Calculated properties

cubic ScAuZnIn intermetallic (No. 216) / r2SCAN / colour CIELAB (L*) 81 / colour CIELAB (a*) -1 / colour CIELAB (b*) 3 / colour CIELAB (C*) 4
rhombohedral rhodium boride Rh4B3 (No. 166) / r2SCAN / colour CIELAB (L*) 76 / colour CIELAB (a*) 1 / colour CIELAB (b*) 5 / colour CIELAB (C*) 5
orthorhombic ScPt6Zn5 intermetallic (No. 65) / r2SCAN / colour CIELAB (L*) 77 / colour CIELAB (a*) 0.00 / colour CIELAB (b*) -1 / colour CIELAB (C*) 1
BaSc2As2O (P4/mmm) / r2SCAN / colour CIELAB (L*) 61 / colour CIELAB (a*) 3 / colour CIELAB (b*) -7 / colour CIELAB (C*) 7
orthorhombic CrFeRh2 intermetallic (No. 47) / r2SCAN / colour CIELAB (L*) 85 / colour CIELAB (a*) -1 / colour CIELAB (b*) 1 / colour CIELAB (C*) 2
trigonal MgTiPd2Ga2 intermetallic (No. 164) / r2SCAN / colour CIELAB (L*) 77 / colour CIELAB (a*) 3 / colour CIELAB (b*) 5 / colour CIELAB (C*) 6
tetragonal NbRh4In3 intermetallic (No. 139) / r2SCAN / colour CIELAB (L*) 80 / colour CIELAB (a*) 0.00 / colour CIELAB (b*) 1 / colour CIELAB (C*) 1
CuAu3Al2 (Imma) / r2SCAN / colour CIELAB (L*) 86 / colour CIELAB (a*) -1 / colour CIELAB (b*) 2 / colour CIELAB (C*) 2
orthorhombic scandium ruthenium germanide Sc6Ru5Ge (No. 71) / r2SCAN / colour CIELAB (L*) 73 / colour CIELAB (a*) 0.00 / colour CIELAB (b*) 5 / colour CIELAB (C*) 5
Sc5RuIn2 (Pbam) / r2SCAN / colour CIELAB (L*) 76 / colour CIELAB (a*) 1 / colour CIELAB (b*) 1 / colour CIELAB (C*) 2
cubic TcTeS (No. 216) / r2SCAN / colour CIELAB (L*) 71 / colour CIELAB (a*) 5 / colour CIELAB (b*) -5 / colour CIELAB (C*) 7
BaPdAsO6 (P312) / r2SCAN / colour CIELAB (L*) 49 / colour CIELAB (a*) -6 / colour CIELAB (b*) -9 / colour CIELAB (C*) 10
La4Rh7Ga6 (Im-3m) / r2SCAN / colour CIELAB (L*) 75 / colour CIELAB (a*) -1 / colour CIELAB (b*) -5 / colour CIELAB (C*) 5
La2PtAu3Zn4 (P-4m2) / r2SCAN / colour CIELAB (L*) 82 / colour CIELAB (a*) 0.00 / colour CIELAB (b*) 1 / colour CIELAB (C*) 1
BaAu11Si (C2/m) / r2SCAN / colour CIELAB (L*) 83 / colour CIELAB (a*) 2 / colour CIELAB (b*) 12 / colour CIELAB (C*) 12
orthorhombic Sr2PtAu3 intermetallic (No. 25) / r2SCAN / colour CIELAB (L*) 68 / colour CIELAB (a*) 2 / colour CIELAB (b*) 0.00 / colour CIELAB (C*) 2